tetragonal YSi2 was studied in HSE12s, where its unit cell volume equals 228.5 Å³, its number of formula units Z equals 4 and its volume per atom equals 19.04 Å³.

Within r²SCAN, Ti2NbMo3Ga2 [C2] is found to have a cell volume of 251.4 Å³ and a number of formula units Z of 2.

Sr3Bi2O [Cmcm] was studied in r2SCAN+rVV10, where its unit-cell volume (Z = 4) equals 733.9 Å³ and its volume per atom equals 30.58 Å³.

Within r2SCAN+rVV10, CaHgSn [P63mc] is found to have a volume of the conventional unit cell of 154.9 Å³ and a number of formula units Z of 2.

1T-TiSe2 [P-3m1] was studied in LDA, where its cell volume V (Z = 1) equals 61.02 Å³.

double perovskite NaBa2O6I was studied in WC, where its unit-cell volume equals 584.7 Å³ and its number of atoms in the cell equals 40.

Within MS0, Sr2CdBi2 [Cmc21] is found to have a unit-cell volume of 711.0 Å³ and a number of formula units Z of 4.

Within r²SCAN, Pd2PtCu [Cmmm] is found to have a unit cell volume (8 atoms) of 114.0 Å³.

InAl4PSb4 [I-4] was studied in r²SCAN, where its conventional cell volume (20 atoms) equals 565.9 Å³.

AgBi2TaTe2O10 [P-1] was studied in HSE06, where its unit cell volume (16 atoms) equals 247.7 Å³.

ReAlGe [I4mm] was studied in r²SCAN, where its volume of the unit cell equals 85.20 Å³, its number of formula units Z equals 2 and its volume per atom equals 14.20 Å³.

TaMo [Pm-3m] was studied in PBEsol, where its cell volume V equals 32.68 Å³ and its number of formula units Z equals 1.